Q: What does DFT-r2SCAN give for C [Fd-3m] (T = 600 K)?
A: The lattice thermal conductivity κL is 990 W/(m K), the lattice thermal conductivity without isotope scattering is 1100 W/(m K), the lattice thermal conductivity of a polycrystal with 100 nm grains is 400 W/(m K), the lattice component of thermal diffusivity is 210 mm²/s, the isochoric heat capacity per unit volume is 4.69 MJ/(m³ K) and the heat-capacity-weighted anharmonic linewidth-to-frequency ratio in percent is 0.082.

Task: estimate the DFT-r2SCAN result for V7Ru6B8 [P6/m].
Answer: imaginary part of the interband dielectric function at 3 eV 29 and imaginary part of the interband dielectric function at 5 eV 12

Task: estimate the r²SCAN+rVV10 result for the (110) NaCl-type BaTe surface (terminated by BaTe over BaTe, from the bulk band edges).
Answer: surface IP 4.6 eV
Experimentally, BaTe (cubic, Fm-3m) has a surface ionisation energy of 4.8 eV (298 K, photoelectric threshold).

Task: estimate the r²SCAN+rVV10 result for a cubic Sc3InN(100)/monoclinic As2Te3(201) stack (remark: this method failed a lab check: work of separation).
Answer: interface separation energy 2.20 J m⁻²

Task: estimate the DFT-r2SCAN result for Ti4Fe [I4/m].
Answer: ΔHf -0.1 eV atom⁻¹

Task: estimate the DFT-r2SCAN result for Sr4Mg3Ir2 [C2/m].
Answer: Mg–Ir nearest-neighbor distance 2.66 angstrom and Sr–Ir nearest-neighbor distance 3.07 angstrom

Q: What does r²SCAN+rVV10 give for K2MnP2S7 [P-1]?
A: The ΔE to next VB (same spin) is 0.21 eV.

Task: estimate the DFT-r2SCAN result for Rb3NaIrO6 [R-3c].
Answer: atomisation energy per atom including spin-orbit effects 3.72 eV atom⁻¹